compound; symmetry; case; functional; result
CuAu-ordered GaAlAs2; -; -; HSE06+D3; atomic volume 22 A^3/atom
HfZrPdZn; P4mm, #99; -; r²SCAN; "per-atom electron population of the occupied Hf(5d) states 3.2; occupied Hf 5d band centre relative to EF -2.55 eV; per-atom electron population of the occupied Zr(4d) states 3.2; occupied Zr 4d band centre relative to EF -1.90 eV; per-atom electron population of the occupied Pd(4d) states 9.2; occupied Pd 4d band centre relative to EF -4.02 eV"
In4As3P; P-43m, #215; oxygen-for-arsenic substitution (O(As)); r2SCAN+rVV10 with HSE06 band edges; "transition level ε(+1/0) measured from the VBM 0.65 eV; transition level ε(+1/0) measured down from the CBM 0.00 eV"
cubic ZrN(100) on hcp Er(0001); -; -; r2SCAN+rVV10; "W_sep 2.33 J m-2; shortest distance across the interface 2.50 Å; Φ(film) − Φ(substrate) -1.22 eV"
RbScTe2; P63/mmc, #194; -; r2SCAN+rVV10; "electron DOS mass mde 1.8 m_e; NC (300 K) 6.3e+19 per cm³; energy of the next conduction band above the lowest one 0.06 eV; hole effective mass 0.50 m_e; valence-band density-of-states effective mass 1.7 m_e; effective density of states at the valence band edge at 300 K 5.6e+19 per cm³"
YSi3N5; P212121; at 600 K; r²SCAN; "frequency at 50% cumulative lattice thermal conductivity for 100 nm grains 99 cm^-1; frequency at 90% cumulative lattice thermal conductivity for 100 nm grains 541 cm^-1"
LaAlCO; P63mc, #186; -; PBEsol; "elastic constant C13 104.5 GPa; elastic constant C33 196.9 GPa; elastic constant C44 93.32 GPa; polycrystalline Poisson's ratio ν (Hill average) 0.283; polycrystalline longitudinal elastic wave velocity vl 6.561 km/s; transverse acoustic velocity vT in polycrystalline form 3.607 km/s"
Li4UO5; I4/m, #87; oxygen-site vacancy (V(O)), 8h site at (0.09, 0.71, 0); r2SCAN with HSE06 band edges; "number of unpaired spins in charge state +2 0.00; number of unpaired spins in charge state +1 1"